crystal; space group; functional; ΔE relative to the Pm ordered structure (30% unlike pairs) [meV per atom]
Bi₂GaSbTe₆; Cm; rVV10; -2.622